{"compound": "SrEuBi₄", "space_group": "Amm2, #38", "method": "r²SCAN+rVV10", "conventional cell volume (Z = 2) [Å³]": 387.8, "volume per atom [Å³]": 32.32}
{"compound": "niobium digermanide (NbGe₂)", "space_group": "Fddd, #70", "method": "PBEsol", "conventional cell volume [Å³]": 383.1, "number of atoms in the cell": 24, "volume per atom [Å³]": 15.96}
{"compound": "zirconium silicon selenide (ZrSiSe)", "space_group": "P4/nmm, #129", "method": "MACE-MPA-0 (machine-learned potential)", "conventional cell volume (6 atoms) [Å³]": 111.4, "volume per atom [Å³]": 18.57}
{"compound": "V3Mn3C", "space_group": "Fd-3m", "method": "PBE", "conventional cell volume [Å³]": 1264, "number of atoms in the cell": 112}
{"compound": "DyCu₂Si₂", "space_group": "I4/mmm, #139", "method": "r2SCAN", "conventional cell volume (Z = 2) [Å³]": 156.8, "volume per atom [Å³]": 15.68}
{"compound": "Ta₄Ir₃", "space_group": "P6/mmm, #191", "method": "r2SCAN", "conventional cell volume [Å³]": 115.5, "number of formula units Z": 1, "volume per atom [Å³]": 16.50}
{"compound": "Sb3InTe6", "space_group": "R3m", "method": "rev-vdW-DF2", "conventional cell volume (hexagonal axes) [Å³]": 966.9, "number of atoms in the cell": 30}
{"compound": "Na(N2H4)2(BH4)", "space_group": "Cc", "method": "r2SCAN", "conventional cell volume [Å³]": 597.6, "number of atoms in the cell": 72}
{"compound": "KAu₂PSe₄", "space_group": "I222, #23", "method": "r2SCAN", "conventional cell volume (16 atoms) [Å³]": 455.5}
{"compound": "Ru₃Fe₂AlO₉", "space_group": "Cmmm, #65", "method": "PET-OMat-S (machine-learned potential)", "remark": "not the ground state", "conventional cell volume (30 atoms) [Å³]": 345.5, "volume per atom [Å³]": 11.52}
{"compound": "Mn₂OBr₂", "space_group": "I4/mmm, #139", "method": "r²SCAN+U+rVV10", "conventional cell volume (10 atoms) [Å³]": 211.4}
{"compound": "L21 Co₂MnGa", "method": "r2SCAN", "conventional cell volume (16 atoms) [Å³]": 183.2}
{"compound": "Fe₆CoPd", "space_group": "P4/mmm, #123", "method": "r2SCAN", "conventional cell volume [Å³]": 97.36, "number of formula units Z": 1}
{"compound": "RuRhAgTi", "space_group": "F4̄3m, #216", "method": "MACE-MPA-0 (machine-learned potential)", "conventional cell volume (Z = 4) [Å³]": 244.4, "volume per atom [Å³]": 15.28}
{"compound": "Ag₃In₂Sn₃", "space_group": "R3̄m, #166", "method": "MACE-MPA-0 (machine-learned potential)", "conventional cell volume (hexagonal axes) [Å³]": 572.0, "number of atoms in the cell": 24}
{"compound": "Ca₂FeNbO₆", "space_group": "P2₁/m, #11", "method": "PBE+U", "conventional cell volume [Å³]": 242.2, "number of atoms in the cell": 20, "volume per atom [Å³]": 12.11}